1. Pt7Ni (Fm-3m, #225): PBEsol+SOC (remark: doubtful; other calculations of this phase find no net moment) net magnetic moment 1.42 μB/formula unit
2. FePd3Ga4 (R3, #146): r2SCAN (remark: the magnetic order is undecided) magnetic moment per formula unit 0.00 μB
3. MnTcF6 (P42nm, #102): r2SCAN magnetic moment 0.00 μB/formula unit
4. TiCr2Te2S4 (Cm, #8): rVV10 (remark: another spin order may be lower) net magnetic moment 4.83 μB/formula unit
5. CuAlSnGeAs4 (I-4, #82): r2SCAN magnetic moment 0.00 μB per formula unit
6. ZnAl2TaS6 (Imma): r2SCAN+rVV10 net magnetic moment 0.00 μB per formula unit
7. In2Te2S (Cc): r2SCAN magnetic moment 0.00 μB/formula unit
8. Sr2CaV2O7 (I4/mmm): PBE+U total magnetic moment 0.00 μB per formula unit
9. cubic zirconium oxysulfide: r2SCAN magnetic moment 0.00 μB/formula unit
10. CaIr2 (P63/mmc, #194): r2SCAN total spin moment per formula unit 0.00 μB
11. PtCo2NiGe2 (Pmm2, #25): TM (remark: another spin order may be lower) net magnetic moment per formula unit 1.65 μB
12. Nb3MnSb2 (P21/m, #11): r2SCAN (remark: the magnetic order is undecided) net moment per formula unit 0.00 μB